DFT results

HSE06 run on SnSi3GeO9 (C2, monoclinic) finished: v_L (polycrystal) = 6.841 km/s, transverse elastic wave velocity in the polycrystal = 3.897 km/s, Debye temperature from elastic constants = 568.0 K
r2SCAN shifted to the HSE06 gap run on NaBaAlS3 (Pnma, orthorhombic) finished: optical absorption edge at 1 μm⁻¹ (direct transitions only) = 4.34 eV, calculated absorption onset energy minus bandgap = 0.69 eV, optical absorption edge at 10 μm⁻¹ (direct transitions only) = 5.04 eV, absorption coefficient at 589 nm from direct transitions = 0.00 per μm, theoretical maximum power conversion efficiency of a 0.5 μm thick solar cell from direct absorption = 0.1 %
r2SCAN+rVV10 run on Mg4TeSe2S (P-4m2), Mg and Te on each other's sites, charge: 0 (remark: ends as another defect, in which an exchanged atom lies far from the site that it was given) finished: total energy change on exchanging the positions of two nearby atoms = 5.14 eV
r²SCAN run on Ti2Pt2AlSb (I-42d, tetragonal) finished: largest linear electro-optic coefficient = 1.61 pm/V, maximum n³r = 125 pm/V, largest electro-optic n³r normalised to the permittivity along the field = 5.25 pm/V
r2SCAN+U run on CaZnFe(AsO4)2(O2) (P-1, triclinic) finished: energy above hull (E_hull) = 88 meV atom⁻¹, crystal density = 4.25 g/cc
r2SCAN+rVV10 run on C17H12Cl2N2O2Pb (P-1) finished: second-order elastic constant C11 = 16.7 GPa, second-order elastic constant C12 = 10.0 GPa, second-order elastic constant C13 = 14.0 GPa, second-order elastic constant C22 = 20.0 GPa, second-order elastic constant C23 = 6.8 GPa, second-order elastic constant C33 = 25.3 GPa
r2SCAN+rVV10 run on amorphous Hf58Mg42 oxide (remark: a learned potential made the glass) finished: Cahill-Pohl minimum thermal conductivity at 300 K = 1.0 W/mK, Cahill minimum lattice thermal conductivity κ_min at high temperature = 1.1 W/mK, longitudinal acoustic (LA) sound velocity v_LA = 5.14 km/s, shear wave velocity = 2.71 km/s
r²SCAN run on Ti2MoFe (P4/mmm, tetragonal) finished: maximum integrated spin magnetization within an atomic sphere = 2.17 Bohr magnetons
HSE06 run on SnCl2F (I4/mmm, tetragonal), at a pressure of 6 GPa finished: volume strain ε_V = -11.66 %
r2SCAN+rVV10 with HSE06 band edges run on 3R-tungsten disulphide, Re(W) defect finished: full width at half maximum of the emission band at 300 K for hole capture at charge 0 = 0.21 eV
r²SCAN run on K4Cu3CdF12 (Im-3m, cubic) finished: formation energy = -2.44 eV atom⁻¹
r2SCAN with HSE06 band edges run on LaBiO4 (C2/c, monoclinic) finished: n-type doping limit (E_CBM − E_F) = -0.17 eV
r²SCAN run on Ti2MnIr (P4/mmm, tetragonal) finished: real permittivity ε′ at 633 nm = 21, Im(ε) at 633 nm = 44
r2SCAN+rVV10 run on CsTl3Te2 (Immm, orthorhombic) finished: d_NN(Tl–Tl) = 3.14 Å, NN Tl–Te separation = 3.17 Å, NN Cs–Te separation = 3.89 Å
r²SCAN run on RbKOsF6 (P312, trigonal) finished: cohesive energy with SOC = 4.11 eV atom⁻¹
r2SCAN+rVV10 and r2SCAN run on rubidium cadmium chloride (Pnma, orthorhombic) finished: dimensionless Fröhlich coupling strength for electrons = 2.92, binding energy of the electron polaron = 72 meV, electron polaron mass = 0.79 m_0, effective LO phonon energy ħω_LO = 24 meV
r²SCAN run on AgBiZnO4 (Imma, orthorhombic) finished: interband part of Im ε(ω) at a photon energy of 0.5 eV = 5.0, interband part of Im ε(ω) at a photon energy of 0.75 eV = 4.4, interband part of Im ε(ω) at a photon energy of 1 eV = 4.2, interband part of Im ε(ω) at a photon energy of 1.25 eV = 3.9, interband part of Im ε(ω) at a photon energy of 1.5 eV = 3.4, interband part of Im ε(ω) at a photon energy of 2 eV = 3.3
r²SCAN run on BiGa2AsO6 (R3, rhombohedral) finished: formation energy = -1.66 eV atom⁻¹
PBEsol run on Zr3Si (P42/n, tetragonal) finished: cell volume per atom = 20.0 Å³ per atom
r2SCAN+rVV10 run on Ba4SnSb4 (P42/nmc), at 300 K finished: lattice thermal conductivity κ_L in the a direction = 1.2 W/mK, lattice thermal conductivity κ_l in the b direction = 1.2 W/mK, κ_lat (c axis) = 1.0 W/mK
WC run on fluorite-type cobalt disilicide (Fm-3m, cubic), -3% uniaxial deformation along [111], cell otherwise fixed finished: density of states within about 0.2 eV of the Fermi energy = 0.332 states/eV per atom, average Fermi velocity = 7.553 10⁵ m/s
LDA+U+SOC run on CsTmO2 (R-3m, rhombohedral) finished: magnetic moment per atom = 0.45 Bohr magnetons per atom
r2SCAN+SOC run on Pb3SSeTe (I4mm, tetragonal) finished: cell volume per atom = 31.0 Å³ per atom
r²SCAN run on (011)-oriented Mg3TaRh4 surface (Pmmm, orthorhombic), top layer MgRh, then TaRh finished: work function Φ = 3.70 eV
revTPSS run on Sc2InGa2N5 (R3m) finished: electron effective mass m* = 0.34 m_0
r2SCAN+rVV10 run on La3AuGeSe7 (P63, hexagonal) finished: K/G = 1.94, longitudinal sound velocity = 3.89 km/s, speed of sound (transverse waves) = 2.15 km/s, Debye-averaged speed of sound = 2.40 km/s, characteristic Debye temperature Θ = 241 K, lower limit of lattice thermal conductivity = 0.52 W/mK
HSE06 run on ScNbMoGa (P4mm, tetragonal), +0.5% biaxial strain parallel to (110) finished: frequency of the lowest Γ-point optical mode (negative values denote imaginary frequencies) = 88.09 1/cm
r2SCAN+rVV10 run on K3Ce3MgS8 (R-3m, rhombohedral) finished: magnetic moment per atom = 0.07 Bohr magnetons per atom
r2SCAN+U run on CrUMoO6 (P-31c) finished: net magnetization = 0.65 T
r2SCAN+rVV10 run on Ta2Si(101) (I4/mcm)/TaON(111) (P21/c) interface (remark: this method failed a lab check: work of separation) finished: work of separation (WoS) = 2.70 J m-2
r2SCAN + spin-orbit coupling run on yttrium orthoaluminate (R-3c, rhombohedral), hole transport finished: absolute Seebeck coefficient S(T = 900 K) at doping level N = 1e+18 cm⁻³ = 821 uV/K, absolute Seebeck coefficient S(T = 900 K) at doping level N = 1e+19 cm⁻³ = 623 uV/K, absolute Seebeck coefficient S(T = 900 K) at doping level N = 1e+20 cm⁻³ = 426 uV/K, absolute Seebeck coefficient S(T = 900 K) at doping level N = 1e+21 cm⁻³ = 244 uV/K
r²SCAN run on Mg3Ni7B2 (R-3m, rhombohedral) finished: abs. cross section per particle volume (small sphere in water, 400–700 nm) = 21 μm²/μm³, abs. cross section per particle volume (small sphere in water, 700–1350 nm) = 4.3 μm²/μm³